{"formula": "Cr(110)/TiO₂(101) (anatase type) interface", "xc": "r²SCAN+rVV10", "remark": "this method failed a lab check: a work of adhesion's change between two substrates", "work of separation W_sep [J/m2]": 1.75, "Wad (capped at 2γ_metal) [J/m2]": 1.75, "Young–Dupré contact angle [degrees]": 116}
{"formula": "film of ScAl₃(111) on MgO(100), coincidence cell 2", "xc": "r²SCAN+rVV10", "remark": "this method failed a lab check: work of separation", "work of separation W_sep [J/m2]": 0.713}
{"formula": "Sb(0001)/Ta-ended TaN(101̄1) (tungsten carbide type) interface", "xc": "r²SCAN+rVV10", "work of separation W_sep [J/m2]": 1.95, "Wad (capped at 2γ_metal) [J/m2]": 0.601, "Young–Dupré contact angle [degrees]": 0, "interlayer distance at the interface [Å]": 2.59}
{"formula": "film of InGaP₂(100) [zincblende (110)] on LaRhO₃(001)", "xc": "r²SCAN+rVV10", "work of separation W_sep [J/m2]": 2.04, "closest atomic contact across the interface [Å]": 1.90, "interface dipole (ID) [eV]": 0.671}
{"formula": "film of Yb(110) on NbRu(101)", "xc": "r²SCAN+rVV10", "work of separation W_sep [J/m2]": 2.57, "closest atomic contact across the interface [Å]": 2.75, "contact potential Vc [eV]": -1.65}
{"formula": "P42/mnm MgF2(110) on Fm-3m CsF(110), fit 3", "xc": "r²SCAN+rVV10", "work of separation W_sep [J/m2]": 0.671, "closest atomic contact across the interface [Å]": 1.90, "interface dipole (ID) [eV]": 2.71}
{"formula": "R-3m Y2C(0001) on Pbcn MgNb2O6(100)", "xc": "r²SCAN+rVV10", "remark": "this method failed a lab check: work of separation", "work of separation W_sep [J/m2]": 3.38}
{"formula": "film of HgI₂(001) on WSe₂(0001)", "xc": "r²SCAN+rVV10", "work of separation W_sep [J/m2]": 0.216, "closest atomic contact across the interface [Å]": 3.65, "interface dipole (ID) [eV]": 0.0115}
{"formula": "film of TaN(112̄0) [P6̄m2] on Ti₅Si₃(0001), coincidence cell 3", "xc": "r²SCAN+rVV10", "work of separation W_sep [J/m2]": 4.19, "closest atomic contact across the interface [Å]": 1.92, "contact potential Vc [eV]": 1.74}
{"formula": "P-3m1 ZrS2(0001) on Fm-3m PbS(111)", "xc": "r²SCAN+rVV10", "work of separation W_sep [J/m2]": 0.260, "closest atomic contact across the interface [Å]": 3.08, "interface dipole (ID) [eV]": 1.34}
{"formula": "film of MgAg(111) on TaB₂(0001)", "xc": "r²SCAN+rVV10", "work of separation W_sep [J/m2]": 2.92, "closest atomic contact across the interface [Å]": 2.67, "contact potential Vc [eV]": -1.00}
{"formula": "F-43m AlP(111)A on P-3m1 Pr2O3(0001)", "xc": "r²SCAN+rVV10", "work of separation W_sep [J/m2]": 2.08, "closest atomic contact across the interface [Å]": 1.83, "interface dipole (ID) [eV]": 1.31}
{"formula": "film of Ge(111) on CaF₂(111)", "xc": "r²SCAN+rVV10", "work of separation W_sep [J/m2]": 0.353, "closest atomic contact across the interface [Å]": 3.31, "interface dipole (ID) [eV]": 0.303}
{"formula": "film of SrZrN₂(101̄4) on cubic GeTe(110)", "xc": "r²SCAN+rVV10", "work of separation W_sep [J/m2]": 0.929, "closest atomic contact across the interface [Å]": 1.81, "interface dipole (ID) [eV]": -2.07}
{"formula": "film of LaH₂(111) on SrF₂(111)", "xc": "r²SCAN+rVV10", "remark": "this method failed a lab check: work of separation", "work of separation W_sep [J/m2]": 1.09}
{"formula": "film of GeSe(100) on HfS₂(0001)", "xc": "r²SCAN+rVV10", "work of separation W_sep [J/m2]": 0.32, "closest atomic contact across the interface [Å]": 3.25, "interface dipole (ID) [eV]": -0.55}